BaCrIr$_{5}$P$_{2}$ [P4/mmm] | r2SCAN | D$_{calc}$ 13.16 g/cm3 | crystal binding energy relative to isolated atoms 5.96 eV atom⁻¹ | DOS at E$_{F}$ 0.48 per eV per atom
K$_{4}$TiS$_{4}$ [P$\bar{4}$3m] | PBE | D$_{calc}$ 2.03 g/cm3 | energy relative to competing phases 10 meV per atom | crystal binding energy relative to isolated atoms 3.61 eV atom⁻¹